## Pd₂Cu₂InSn in I4mm, tetragonal, (110) in-plane biaxial strain of +1.6%
PET-OMAD-S (machine-learned potential) results
elastic strain energy: 5.069 meV/atom
mean in-plane stress σ∥ (positive = tensile): 2.950 GPa

## LiAgGa₂Te₄ in I4̄, tetragonal, ε = +3.6% along [110], all other strain components zero
PET-OMat-S (machine-learned potential) results
elastic strain energy: 6.500 meV/atom
uniaxial tensile stress (negative in compression): 1.768 GPa

## Mg₂AgGaSe₄ in I4̄2m, tetragonal, +2.25% shear, axes [100] and [001]
DFT (r2SCAN) results
elastic strain energy: 0.997 meV/atom
τ: 0.557 GPa

## SC16 GaAs in Pa3̄, cubic, +1% strain applied along the [001] axis
hybrid DFT (HSE06) results
elastic strain energy: 0.765 meV/atom
uniaxial tensile stress (negative in compression): 1.133 GPa

## BeZn₄SeTe₄ in Imm2, orthorhombic, (100) in-plane biaxial strain of +1.5%
DFT (PBEsol) results
elastic strain energy: 3.810 meV/atom
mean in-plane stress σ∥ (positive = tensile): 1.573 GPa

## Zr₄AsSe₅ in C2/m, monoclinic, (001) in-plane biaxial strain of +1.2%
MACE-MPA-0 (machine-learned potential) results
elastic strain energy: 2.647 meV/atom
mean in-plane stress σ∥ (positive = tensile): 1.441 GPa

## Ga₅AlN₆ in Cmmm, orthorhombic, (001) in-plane biaxial strain of -1%
MS-B86bl results
elastic strain energy: 2.330 meV/atom
mean in-plane stress σ∥ (positive = tensile): -3.866 GPa

## ilmenite-type MnGeO3 in R-3, -0.5% biaxial strain in the (0001) plane
SevenNet-0 (machine-learned potential) results
elastic strain energy: 0.584 meV/atom
mean in-plane stress σ∥ (positive = tensile): -1.702 GPa

## KInS₂ in Pna2₁, orthorhombic, (100) in-plane biaxial strain of +1%
DFT (PBEsol) results
elastic strain energy: 1.018 meV/atom
mean in-plane stress σ∥ (positive = tensile): 0.617 GPa

## CdZn₃Se₄ in P4̄m2, tetragonal, (110) in-plane biaxial strain of +0.75%
Stillinger-Weber (force field) results
elastic strain energy: 0.758 meV/atom
mean in-plane stress σ∥ (positive = tensile): 0.676 GPa

## CdGaSbS in R3m, rhombohedral, (112̄0) in-plane biaxial strain of +3%
DFT (PBEsol) results
elastic strain energy: 14.79 meV/atom
mean in-plane stress σ∥ (positive = tensile): 3.036 GPa

## C54 RuAl₂, (001) in-plane biaxial strain of -1%
DFT (PBEsol) results
elastic strain energy: 3.313 meV/atom
mean in-plane stress σ∥ (positive = tensile): -3.928 GPa